formula & space group & case & theory & result \\
\hline
MnFe3Ga4 & R3 & - & PBEsol+DMFT & maximum dynamically screened moment of a d shell in the paramagnetic state 2.611 Bohr magnetons; maximum short-time (τ = 0) d-shell moment 3.001 Bohr magnetons \\
Heusler MnCo2Si & Fm-3m, #225 & cadmium replacing manganese (Cd_Mn), 12.5% Cd doping & PBEsol+DMFT & maximum dynamically screened moment of a d shell in the paramagnetic state 3.321 Bohr magnetons; maximum short-time (τ = 0) d-shell moment 3.520 Bohr magnetons \\
cubic LaCuO3 & - & - & PBEsol+DMFT & maximum dynamically screened moment of a d shell in the paramagnetic state 0.093 Bohr magnetons; maximum short-time (τ = 0) d-shell moment 0.939 Bohr magnetons; mass enhancement factor 1.291 \\
Bi1 Mn1 O6 Sb1 & P312, #149 & - & PBEsol+DMFT & maximum dynamically screened moment of a d shell in the paramagnetic state 4.839 Bohr magnetons; maximum short-time (τ = 0) d-shell moment 4.855 Bohr magnetons \\
Al3 Co4 Ti2 & P-3m1, #164 & - & PBEsol+DMFT & maximum dynamically screened moment of a d shell in the paramagnetic state 0.421 Bohr magnetons; maximum short-time (τ = 0) d-shell moment 1.594 Bohr magnetons \\
cubic BaFeO3 & Pm-3m & -1.2% uniaxial strain along [111] & PBEsol+DMFT & maximum dynamically screened moment of a d shell in the paramagnetic state 3.800 Bohr magnetons; maximum short-time (τ = 0) d-shell moment 3.957 Bohr magnetons \\
Au1 In1 Ni1 & Imma, #74 & - & PBEsol+DMFT & maximum dynamically screened moment of a d shell in the paramagnetic state 0.078 Bohr magnetons; maximum short-time (τ = 0) d-shell moment 0.980 Bohr magnetons; mass enhancement factor 1.306 \\
Nb4 Rh1 & R-3m, #166 & - & PBEsol+DMFT & maximum dynamically screened moment of a d shell in the paramagnetic state 0.090 Bohr magnetons; maximum short-time (τ = 0) d-shell moment 1.742 Bohr magnetons; mass enhancement factor 1.123 \\
Cu1 Ga1 Ir1 Ti1 & F-43m, #216 & - & PBEsol+DMFT & maximum dynamically screened moment of a d shell in the paramagnetic state 0.144 Bohr magnetons; maximum short-time (τ = 0) d-shell moment 1.563 Bohr magnetons; mass enhancement factor 1.088 \\
Ag1 Ga1 Mn2 Se4 & I-42m, #121 & using the AgZn2GaSe4 cell parameters & PBEsol+DMFT & maximum dynamically screened moment of a d shell in the paramagnetic state 4.775 Bohr magnetons; maximum short-time (τ = 0) d-shell moment 4.799 Bohr magnetons \\
MoFeIrPb & R3m & - & PBEsol+DMFT & maximum dynamically screened moment of a d shell in the paramagnetic state 2.512 Bohr magnetons; maximum short-time (τ = 0) d-shell moment 2.739 Bohr magnetons \\
Ag1 In1 Ni1 & F-43m, #216 & - & PBEsol+DMFT & maximum dynamically screened moment of a d shell in the paramagnetic state 0.067 Bohr magnetons; maximum short-time (τ = 0) d-shell moment 0.940 Bohr magnetons; mass enhancement factor 1.247 \\